Simulation summary

CaAgZn4 in F-43m, Zr substituting for Ca, 1 in 4 by HSE06 hybrid DFT (remark: doubtful) → substitutional energy 0.32 eV
B_Ge or B_Si at the Si₀.₅Ge₀.₅/Ge(001) heterointerface, 1.55×10¹⁴ cm⁻² by HSE06 hybrid DFT (remark: the alloy is an ordered stand-in) → energy change on moving the impurity from the main interface site to a substitutional site in the germanium interior -0.03 eV, E(Ge site, 3rd atomic layer of Ge) − E(main interface site) 0.00 eV, energy change on moving the impurity from the main interface site to a substitutional site in the first germanium atomic layer 0.00 eV, substitutional impurity energy on the silicon site in the bulk region of Si₀.₅Ge₀.₅, referenced to the principal interface site 0.13 eV
orthorhombic Ba₅Se₄S in Immm, point defect V(Se), crystallographic position 4j, x/a = 0.5, y/b = 0, z/c = 0.3 by r2SCAN+rVV10 with HSE06 band edges (remark: further charges may be stable) → E_ZPL (hole capture, initial charge +1) 1.55 eV, mean phonon energy Eph for capture of a hole by the +1 charge state 15 meV
Heusler Pd₂HfIn by r2SCAN meta-GGA → PDOS(EF) of palladium 4d orbitals per eV per atom of Pd 0.30, PDOS(EF) of hafnium 5d orbitals per eV per atom of Hf 0.96, PDOS(EF) of indium 5s orbitals per eV per atom of In 0.026, PDOS(EF) of indium 5p orbitals per eV per atom of In 0.42
LaIr2Zn4 in P42/mnm by r2SCAN meta-GGA → mass density 10.81 g cm⁻³, E_hull (compound itself excluded from the hull) 32 meV per atom, cohesion energy 3.90 eV atom⁻¹, N(EF) 0.33 per eV per atom
HfRe2 in P63/mmc by r2SCAN meta-GGA → average volume per atom 17.1 Å³/atom
Ti₂InN(0001) on top of trigonal La₂O₃(0001) by r2SCAN+rVV10 → smallest cross-interface atomic separation 2.09 angstrom, interfacial dipole energy 2.97 eV
monoclinic CaCu₂SnGeTe₄ in Cm by r2SCAN+rVV10 (remark: without LO-TO splitting) → highest Γ-point phonon frequency 205 cm⁻¹
orthorhombic intermetallic BaAgAu₃ in Cmcm by r2SCAN meta-GGA → average volume per atom 24.5 Å³/atom
Cd2Sn2As3P in C2, (001) surface, ending in half a plane of As over Cd by r2SCAN+rVV10 → specific surface energy 0.73 J m-2
tetragonal HgBeS₂ (mercury beryllium sulfide) in I-42d by r2SCAN meta-GGA → calculated Eg 1.89 eV
monoclinic Sr₄ZnN (strontium zinc nitride) in C2/m by r2SCAN+rVV10 → calculated Eg 0.00 eV